Simulation summary

- LaLi₂KP₂ (#164): LDA Debye temperature from elastic wave velocities 363.2 K